First-principles data

We ran r2SCAN on Sc2InAl2N5 in C2/m (+2% biaxial strain in the (001) plane) and found that its minimum optical phonon frequency ω_min at the Γ point (imaginary modes negative) is -99.27 1/cm, its direction-averaged optical dielectric constant is 7.124 and its long-wavelength index of refraction (isotropic average) is 2.669. We ran HSE06 on γ-MoC in P-6m2 and found that its minimum optical phonon frequency ω_min at the Γ point (imaginary modes negative) is 535.6 1/cm. When orthorhombic niobium vanadium molybdenum selenide (NbVMo₂Se₈) in Pmm2 is calculated with r2SCAN+D3(BJ), the minimum optical phonon frequency ω_min at the Γ point (imaginary modes negative) is 23.91 1/cm. When tetragonal barium calcium telluride (Ba₃CaTe₄) in P4/mmm is calculated with LDA, the minimum optical phonon frequency ω_min at the Γ point (imaginary modes negative) is 29.25 1/cm. We ran PBEsol on CsCl-type LiPd in Pm-3m (+3% biaxial strain in the (111) plane, other dimensions held) and found that its minimum optical phonon frequency ω_min at the Γ point (imaginary modes negative) is 350.3 1/cm. We ran PBEsol on Mg2Nb2Ti in I4/mmm and found that its minimum optical phonon frequency ω_min at the Γ point (imaginary modes negative) is 65.88 1/cm. We ran PBEsol on tetragonal beryllium zinc telluride (BeZn₃Te₄) in I4̄2m (ε_biax = +2% in the (001) plane) and found that its minimum optical phonon frequency ω_min at the Γ point (imaginary modes negative) is 60.63 1/cm, its direction-averaged optical dielectric constant is 8.680, its long-wavelength index of refraction (isotropic average) is 2.946 and its double refraction (ne − no) is -0.058. When cubic Sc-La-In-Sn compound ScLaInSn in F4̄3m is calculated with PBEsol, the minimum optical phonon frequency ω_min at the Γ point (imaginary modes negative) is 113.6 1/cm. When orthorhombic cesium silver fluoride (CsAg₂F₃) in Immm is calculated with HSE06, the minimum optical phonon frequency ω_min at the Γ point (imaginary modes negative) is 39.45 1/cm. When MgZnS2 in Pna21 (+1% biaxial strain in the (001) plane, other dimensions held) is calculated with r2SCAN, the minimum optical phonon frequency ω_min at the Γ point (imaginary modes negative) is 77.10 1/cm, the direction-averaged optical dielectric constant is 4.479 and the long-wavelength index of refraction (isotropic average) is 2.116. When triclinic KB₃S₅ in P1 is calculated with r2SCAN+D3(BJ), the minimum optical phonon frequency ω_min at the Γ point (imaginary modes negative) is 76.58 1/cm, the direction-averaged optical dielectric constant is 4.176 and the long-wavelength index of refraction (isotropic average) is 2.043. When orthorhombic lanthanum tungsten oxide (LaWO₄) in Cmmm is calculated with MACE-MPA-0 (machine-learned potential), the minimum optical phonon frequency ω_min at the Γ point (imaginary modes negative) is 36.92 1/cm. When tetragonal lithium silver indium sulfide (LiAgIn₂S₄) in I4̄ (lattice fixed to that of LiAgGa₂S₄) is calculated with r2SCAN, the minimum optical phonon frequency ω_min at the Γ point (imaginary modes negative) is 27.53 1/cm, the direction-averaged optical dielectric constant is 5.604, the long-wavelength index of refraction (isotropic average) is 2.367 and the double refraction (ne − no) is -0.043. We ran r2SCAN on cubic Sc-Fe-Au compound ScFe₄Au in F4̄3m and found that its minimum optical phonon frequency ω_min at the Γ point (imaginary modes negative) is 107.7 1/cm. When K2RbYI6 in R3 is calculated with PET-MAD-S 1.6 (machine-learned potential), the minimum optical phonon frequency ω_min at the Γ point (imaginary modes negative) is 26.31 1/cm. When tetragonal Zr-Ti-Pd compound ZrTiPd in P4/nmm (ε_biax = -1.6% in the (001) plane) is calculated with MACE-MPA-0 (machine-learned potential), the minimum optical phonon frequency ω_min at the Γ point (imaginary modes negative) is 66.92 1/cm. When hexagonal La-Ir-Zn compound LaIrZn in P6̄m2 (+1.6% [11̄00] uniaxial strain) is calculated with HSEsol, the minimum optical phonon frequency ω_min at the Γ point (imaginary modes negative) is 66.40 1/cm. We ran PBEsol on trigonal MoSi₃C₄ in P3m1 and found that its minimum optical phonon frequency ω_min at the Γ point (imaginary modes negative) is 113.0 1/cm. We ran PET-MAD-S 1.6+D3(BJ) (machine-learned potential) on trigonal hafnium titanium tin carbide (HfTiSn₂C₄) in P3m1 and found that its minimum optical phonon frequency ω_min at the Γ point (imaginary modes negative) is 65.57 1/cm. When monoclinic zirconium yttrium selenide (Zr₂YSe₄) in P2/m is calculated with MACE-MPA-0 (machine-learned potential), the minimum optical phonon frequency ω_min at the Γ point (imaginary modes negative) is -33.50 1/cm. We ran PBEsol on Sr2C3 in Pnnm and found that its minimum optical phonon frequency ω_min at the Γ point (imaginary modes negative) is 37.21 1/cm, its direction-averaged optical dielectric constant is 6.299 and its long-wavelength index of refraction (isotropic average) is 2.510. When InGa3P3As in R3m (-0.5% biaxial strain in the (0001) plane) is calculated with r2SCAN, the minimum optical phonon frequency ω_min at the Γ point (imaginary modes negative) is 45.81 1/cm. We ran PBEsol on trigonal calcium tin telluride (CaSn₂Te₃) in P3̄m1 and found that its minimum optical phonon frequency ω_min at the Γ point (imaginary modes negative) is 55.28 1/cm, its average lattice thermal conductivity at 300 K is 2.142 W/mK, its in-plane (⊥ c) lattice thermal conductivity at 300 K is 2.125 W/mK, its κph ∥ c at 300 K is 2.177 W/mK and its κl,avg (300 K, no isotope scattering) is 2.168 W/mK. We ran PBEsol on rhombohedral Au₃NbSe₃Te in R3m and found that its minimum optical phonon frequency ω_min at the Γ point (imaginary modes negative) is 35.52 1/cm.